First-principles data

triclinic C18H10Cl2O2S2 [P-1, triclinic]
functional: r2SCAN+D4
unit cell volume: 376.9 Å³
number of formula units Z: 1

monoclinic Y3Cu4Zn2 [C2/m, monoclinic]
functional: MACE-MPA-0 (machine-learned potential)
unit cell volume: 346.2 Å³
number of atoms in the cell: 18

cubic lithium antimonide (Li3Sb) [Fm-3m, cubic]
functional: r2SCAN
unit cell volume (Z = 4): 278.7 Å³
volume per atom: 17.42 Å³

triclinic copper tungstate [P-1, triclinic]
functional: PBEsol
remark: not the ground state
unit cell volume (Z = 2): 132.7 Å³
volume per atom: 11.06 Å³

tetragonal CsLiMgS2 [I-4m2, tetragonal]
functional: PBEsol
unit cell volume (10 atoms): 240.6 Å³

tetragonal Y4RuPt3 [P4/mmm, tetragonal]
functional: PET-OMat-S (machine-learned potential)
unit cell volume: 167.8 Å³
number of formula units Z: 1

HfNbO4 [Cmmm]
functional: MACE-MPA-0 (machine-learned potential)
unit cell volume: 150.8 Å³
number of formula units Z: 2

monoclinic RbK3Pd2P2 [Pm, monoclinic]
functional: r2SCAN+rVV10
unit cell volume: 211.8 Å³
number of formula units Z: 1
volume per atom: 26.48 Å³